Simulation summary

According to LDA, CaBiO2I in I4mm has a unit cell volume of 204.1 Å³, a number of formula units Z of 2 and a volume per atom of 20.41 Å³.
At the r²SCAN level, Ca2Ag2InV3O12 in Cc shows a unit-cell volume (Z = 4) of 1110 Å³.
According to r²SCAN, intermetallic SrY4In5 in P4/mmm, No. 123 has a unit cell volume (Z = 1) of 277.5 Å³.
At the PBE level, Ta3Nb2Sb4 (tantalum niobium antimonide) in Cm, No. 8 shows a cell volume (18 atoms) of 385.2 Å³.
According to rev-vdW-DF2, Bi3SbS2Te3Se in Cm, No. 8 has a conventional cell volume (Z = 2) of 607.4 Å³.
At the PBEsol level, SrCa5Nb2O8 (strontium calcium niobium oxide) in I4/mmm, No. 139 shows a conventional cell volume of 408.4 Å³ and a number of atoms in the cell of 32.
At the HISS level, GaB2NP2 in P3m1, No. 156 shows a conventional cell volume of 69.29 Å³, a number of atoms in the cell of 6 and a volume per atom of 11.55 Å³.
At the r2SCAN+rVV10 level, Li3PH(BH4) in Cm, No. 8 shows a unit cell volume (Z = 2) of 207.0 Å³.
At the r²SCAN level, intermetallic MoPt6Ga in P4/mmm, No. 123 shows a volume of the unit cell of 121.2 Å³ and a number of atoms in the cell of 8.
According to SG4, Sn2PbSi (tin lead silicide) in I-42d, No. 122 has a volume of the unit cell of 506.4 Å³ and a number of formula units Z of 4.
According to PBE+U, Mn2Bi2Rh2O9 (manganese bismuth rhodium oxide) in Pbam, No. 55 has a volume of the conventional unit cell of 417.6 Å³ and a number of atoms in the cell of 30.
According to HSE06, kesterite ZnCu2GeSe4 has a unit cell volume of 353.3 Å³ and a number of formula units Z of 2.